## TaTiTe [P4/nmm, #129]
r2SCAN+rVV10 results
total magnetic moment: 0.00 μB per formula unit

## CrCa$_{2}$O$_{3}$I [P4/nmm, #129]
MGGAC results
remark: another spin order may be lower
net moment: 3.00 μB/formula unit

## Al$_{2}$CuMn [P4/mmm, #123]
r2SCAN results
remark: the magnetic order is undecided
magnetic moment per formula unit: 3.0 μB

## KSi$_{2}$O$_{4}$(OH) (potassium hydrogen disilicate) [P2$_{1}$2$_{1}$2$_{1}$, #19]
r2SCAN+rVV10 results
total magnetic moment: 0.00 μB per formula unit

## Co3Pd [C2/m]
PBEsol results
remark: another spin order may be lower
magnetic moment: 5.53 μB per formula unit

## YSbO2S [P2/c]
PBE results
total spin moment: 0.00 μB/formula unit

## VBiCa$_{2}$O$_{6}$ [Cmc2$_{1}$, #36]
HSE06 results
magnetic moment per formula unit: 0.00 μB

## Zn3N2 [C2/m]
r2SCAN results
total magnetic moment per formula unit: 0.00 μB

## Li4MgZn3N4 [P-43m]
r2SCAN results
net magnetic moment: 0.00 μB per formula unit

## NiPt$_{7}$ [Fm$\bar{3}$m, #225]
optB86b-vdW results
remark: other calculations of this phase find no net moment
magnetic moment: 1.76 μB per formula unit

## WV$_{2}$O$_{8}$ [Cm, #8]
r2SCAN results
net moment per formula unit: 0.00 μB

## Zn2(BO3)(OH) [P21]
r2SCAN results
total spin moment: 0.00 μB/formula unit

## Ti$_{5}$Gd$_{2}$Te$_{12}$ [P$\bar{3}$, #147]
r2SCAN+rVV10 results
net magnetic moment: 0.00 μB/formula unit

## FeMnIn$_{2}$O$_{6}$ [R3, #146]
PBE results
remark: not the ground state
magnetic moment: 7.00 μB per formula unit

## Co$_{2}$ZrP$_{2}$ [I4/mmm, #139]
r2SCAN results
total spin moment per formula unit: 0.00 μB

## GaCo$_{5}$Mn$_{6}$ [P3m1, #156]
r2SCAN results
magnetic moment: 18.64 μB/formula unit

## MnTiSr$_{2}$O$_{6}$ [P4/mmm, #123]
r2SCAN results
remark: not the ground state
total magnetic moment per formula unit: 3.03 μB

## RhCo7 [Fm-3m]
LDA (VWN) results
magnetic moment: 11.57 μB/formula unit

## NiO (nickel monoxide) [R$\bar{3}$m, #166]
PBEsol+U results
net magnetisation: 0.00 μB per formula unit

## Fe$_{7}$Mn [Fm$\bar{3}$m, #225]
WC results
magnetic moment per formula unit: 21.76 μB

## half-Heusler BiPtCe
PBEsol results
remark: other calculations of this phase find no net moment
net magnetic moment: 0.96 μB per formula unit

## Au$_{3}$Pd [I4/mmm, #139]
r2SCAN+rVV10 results
magnetic moment per formula unit: 0.00 μB

## GaMn$_{2}$B$_{2}$ [Cmmm, #65]
r2SCAN results
magnetic moment per formula unit: 0.00 μB

## V2MoMn [P4/mmm]
r2SCAN results
total spin moment: 0.00 μB/formula unit